Computed values

crystal & symmetry & functional & result \\
\hline
Al2NP & R3m, no. 160 & DFT (LDA) & volume of the unit cell (hexagonal axes) 175.8 Å³; number of formula units Z 3 \\
IrPd2Sc3Sn3 & P-62m, no. 189 & DFT-r2SCAN & volume of the unit cell (9 atoms) 173.9 Å³ \\
TiO2 & P6422 & DFT-PBEsol & volume of the unit cell (Z = 3) 177.6 Å³; volume per atom 19.73 Å³ \\
Al4P2AsSb & P3m1 & GFN1-xTB (tight binding) & volume of the unit cell 177.5 Å³; number of formula units Z 1; volume per atom 22.19 Å³ \\